DFT results

According to RPA+ on r2SCAN's orbitals, diffusion of Zn-site Al via Zn vacancies in ZnO (wurtzite, q=-1) (remark: this method missed its lab check) has a migration barrier (within the (0 0 1) plane) of 1.82 eV.

According to RPA+ on HSE06's orbitals, P_i migration in Si2N2O (orthorhombic, q=-1) (remark: this method missed its lab check) has a migration barrier (along [0 0 1]) of 1.28 eV.

At the RPA+ on r2SCAN's orbitals level, diffusion of Si-site As via Si vacancies in SiC (3C, q=+1) (remark: In r2SCAN the search met a form with two or more host atoms on other elements' sites, 2.7 eV under the path's top; The program warned of excitonic_instability at the lowest form or on the highest hop, so an electronic state may not be the lowest; At the highest saddle the closed shell isn't the lowest electronic state; If the spin changes on the way, to 2 unpaired electrons, the barrier in r2SCAN could be as low as 5.59 eV; If the spin changes on the way, to 2 unpaired electrons, the barrier in HSE06 could be as low as 6.25 eV; r2SCAN's gap at that k-point is only 0.30 eV in one structure, and the RPA is unsure at small gaps; this method missed its lab check) shows a migration barrier (in all three dimensions) of 6.54 eV.

According to RPA+ on r2SCAN's orbitals, H_i migration in MgO (rock-salt, q=+1) (remark: this method missed its lab check) has a migration barrier (in all three dimensions) of 0.43 eV.

At the r2SCAN level, Zr migration by the interstitial mechanism in HfO2 [P21/c] (monoclinic, charge +4) shows a migration barrier (along [1 0 0]) of 2.37 eV, a upper bound on the migration barrier (within the (0 1 0) plane) of 2.50 eV and a upper bound on the migration barrier (in all three dimensions) of 2.52 eV.

At the HSE06 level, P_i migration in Al2O3 (θ-phase, q=+5) (remark: r2SCAN's barrier changed by +0.41 eV from the smaller supercell to the larger, so it may not be converged in the cell's size; In r2SCAN a form with the displaced host atom further from the guest, or the host further rearranged, lies up to 0.6 eV below the lowest compact form; r2SCAN's value in the smaller cell, where this and the later corrections are taken, differs from the larger cell's by 0.35 eV; this method missed its lab check) shows a migration barrier (along [0 1 0]) of 2.86 eV.

At the RPA+ on HSE06's orbitals level, Cl_i migration in BAs (zinc-blende, q=+1) (remark: this method missed its lab check) shows a migration barrier (in all three dimensions) of 1.65 eV.

According to RPA+ on HSE06's orbitals, diffusion of Si-site As via Si vacancies in Si (diamond-cubic, q=0, unpaired electrons: 1) (remark: The program warned of gap_may_close and lost_moment; this method missed its lab check) has a migration barrier (in all three dimensions) of 1.09 eV.

At the r2SCAN level, Mg_i migration in GeO2 [P42/mnm, #136] (rutile, q=+2) shows a migration barrier (along [0 0 1]) of 0.39 eV and a upper bound on the migration barrier (in all three dimensions) of 2.37 eV.

According to r2SCAN, S_i migration in SnO2 [P42/mnm, #136] (rutile, q=+2) has a migration barrier (along [0 0 1]) of 1.29 eV and a upper bound on the migration barrier (in all three dimensions) of 1.44 eV.

At the CCSD(T) embedded in RPA+ level, Li_i migration in BN (zinc-blende, q=+1) (remark: this method missed its lab check) shows a migration barrier (in all three dimensions) of 1.84 eV.

At the RPA+ on r2SCAN's orbitals level, Co_i migration in ordered Hf0.5Zr0.5O2 (ordered ferroelectric, q=+3) (remark: At the highest saddle the closed shell isn't the lowest electronic state; If the spin changes on the way, to 2 unpaired electrons, the barrier in r2SCAN in the smaller cell could be as low as 3.18 eV; If the spin changes on the way, to 4 unpaired electrons, the barrier in r2SCAN could be as low as 2.86 eV; If the spin changes on the way, to 4 unpaired electrons, the barrier in HSE06 could be as low as 2.88 eV; this method missed its lab check) shows a migration barrier (along [1 0 0]) of 3.51 eV.